compound & space group & case & theory & remark & result \\
\hline
BaLa2S4 & Cmcm & - & HSE & - & calculated smallest direct gap 2.53 eV; bandgap calculated with spin–orbit coupling (SOC) 2.43 eV \\
MgIn10Se10S6 & R3m & - & r²SCAN & - & ρ 5.20 g/cm^3; energy relative to competing phases 22 meV atom⁻¹; E_coh 3.31 eV atom⁻¹ \\
Ba2InNbO6 & Fm-3m & - & r²SCAN & - & average volume per atom 14.3 A^3/atom \\
MgNi3B & Pm-3m & - & r²SCAN & - & free-carrier plasma frequency 3.94 eV; rms electron group velocity at EF 3.23 ×10⁵ m/s; resistivity–mean free path product (ρλ) 12.3 ×10⁻¹⁶ Ω m²; current spin polarization 46 % \\
HfZrAl2 & P4/mmm & - & r²SCAN & - & imaginary part of the dielectric constant due to interband transitions at 0.5 eV 39; imaginary part of the dielectric constant due to interband transitions at 0.75 eV 36; imaginary part of the dielectric constant due to interband transitions at 1 eV 22; imaginary part of the dielectric constant due to interband transitions at 1.25 eV 17; imaginary part of the dielectric constant due to interband transitions at 1.5 eV 17; imaginary part of the dielectric constant due to interband transitions at 2 eV 16 \\
CsYCu2OI4 & C2/m & (100) surface, another cut & r²SCAN & - & surface energy σ 0.08 J/m² \\
(101) CeCoSb2 surface & P4/nmm & 11.8 Å thick & SevenNet-0 (machine-learned potential) & - & surface energy σ 0.59 J/m² \\
CaFeCoP2 & I-4m2 & - & r²SCAN & - & distance between the nearest cobalt and phosphorus atoms 2.18 Å; distance between the nearest iron and phosphorus atoms 2.18 Å; distance between the nearest calcium and phosphorus atoms 3.05 Å \\
Ga5Al4 & I4/mmm & - & r²SCAN & - & average volume per atom 16.7 A^3/atom \\
K2NaCl3 & P-3m1 & - & r²SCAN & - & shear modulus G 12 GPa; E-modulus 29 GPa \\
RhPt5In2 & Pbam & - & r²SCAN & - & bandgap calculated with spin–orbit coupling (SOC) 0.00 eV \\
Ag2ZnSiTe4 & I-4 & electrons & HSE06 + spin-orbit coupling & - & S at carrier concentration 1e+18 cm⁻³ and T = 600 K -462 μV K⁻¹; S at carrier concentration 1e+19 cm⁻³ and T = 600 K -283 μV K⁻¹; S at carrier concentration 1e+20 cm⁻³ and T = 600 K -147 μV K⁻¹; S at carrier concentration 1e+21 cm⁻³ and T = 600 K -64 μV K⁻¹ \\
CuN3 & I41/amd & - & r2SCAN+rVV10 shifted to the HSE06 gap & - & refractive index extrapolated to infinite wavelength 2.57; high-frequency relative permittivity 6.60; real refractive index (589 nm) 2.95; static electronic birefringence 1.078; refractive-index anisotropy at 589 nm 1.236; threshold energy for direct absorption of 1 per micrometer 2.08 eV \\
MnAlBSnO6 & R3 & in the unit cell of HgAlBSnO6 & TASK & - & total magnetic moment per atom 0.50 μB/atom \\
Pt5NiZn4 & P4/mmm & - & BEEF-vdW & - & near-Fermi-level density of states (DOS, window half-width ≈ 0.2 eV) 0.540 states/eV per atom; spin polarisation near the Fermi level -39.62 %; largest on-site spin moment 0.709 μB \\
L12-ordered CuAu3(100) on a cubic HfN(100) substrate & - & - & r2SCAN+rVV10 & - & ideal work of separation 2.52 J/m²; minimum atom–atom distance between film and substrate 2.75 Å; ΔΦ (CuAu3 relative to HfN) 2.90 eV \\
ZrCr2 & I41/amd & (001) surface, ending in Zr over 2 Cr and, on the other side, ending in 2 Cr over Zr & r²SCAN & - & average surface energy 1.96 J/m²; half the trace of the mean surface stress tensor (tensile positive) -0.4 N/m \\
Zr2Pd2AgAuIn2 & P-4m2 & - & r²SCAN & - & density of states at the Fermi energy 0.39 per eV per atom \\
Ba4Pd & I4/mmm & - & r2SCAN+rVV10 & - & formation energy -0.25 eV atom⁻¹ \\
chalcopyrite MgSnAs2 & - & - & r2SCAN+rVV10 & - & electron band mass 0.10 m₀ \\
Mg6PtAu & R-3m & - & r²SCAN & - & absorption cross section per particle volume (C_abs/V) for a small sphere immersed in water, 400 to 700 nm 14 μm²/μm³; absorption cross section per particle volume (C_abs/V) for a small sphere immersed in water, 700 to 1350 nm 6.7 μm²/μm³ \\
PtTeS on BiClTe & - & - & r2SCAN+rVV10 with HSE06 band edges & this method failed a lab check: barrier for holes & valence-band edge of BiClTe above that of PtTeS 0.357 eV \\
ordered ZnSiSb0.5As1.5 & C2 & C at the As position (C_As), on the 2b lattice site at 0, 0.76, 0.5 & HSE & - & (0/1−) level relative to the valence band maximum 0.02 eV; (0/1−) level's depth below the conduction band minimum 1.36 eV \\
Hf5VFe4 & P4/mmm & - & r²SCAN & - & magnetization 0.011 T; Fermi-level spin polarization -15 % \\
NaIrIO6 & P312 & - & r²SCAN & - & effective mass of electrons in the (001) plane 4.9 m₀ \\
Sc2Ti3O9 & C2/m & - & G0W0 with the Bethe-Salpeter equation (from r2SCAN) & estimated for the indirect exciton, with the direct one at 2.88 eV & calculated G0W0+BSE optical gap 2.75 eV \\
CaIn2F8 & C2/m & - & HSE & - & calculated smallest direct gap 6.91 eV; bandgap calculated with spin–orbit coupling (SOC) 6.90 eV \\
Zr6Bi2P & P-62m & - & r²SCAN & - & zirconium 4d density of states at the Fermi energy per eV per zirconium atom 0.93; bismuth 6s density of states at the Fermi energy per eV per bismuth atom 0.016; bismuth 6p density of states at the Fermi energy per eV per bismuth atom 0.12; phosphorus 3p density of states at the Fermi energy per eV per phosphorus atom 0.12 \\
CdPbP2 & P-4m2 & - & rSCAN & - & reflectance at 589 nm 32.34 %; real refractive index (589 nm) 3.094; imaginary refractive index (589 nm) 1.237; real refractive index (193 nm) 1.377; imaginary refractive index (193 nm) 2.276 \\
TlCrPa2O8 & Cmmm & - & r²SCAN & - & energy separation to the next valence band of the same spin 0.01 eV \\
CaLaPS & R3m & - & r2SCAN+rVV10 and r2SCAN & - & C11 123 GPa; C12 36.4 GPa; C13 41.9 GPa; C33 103 GPa; C44 47.6 GPa; C14 9.8 GPa \\
ordered Cs1.5Na0.5MoS4 & P-3m1 & - & r2SCAN+rVV10 & - & mean atoms-in-molecules (AIM) charge on Cs 0.84 e; mean atoms-in-molecules (AIM) charge on Na 0.87 e; mean atoms-in-molecules (AIM) charge on Mo 1.65 e; mean atoms-in-molecules (AIM) charge on S -0.84 e \\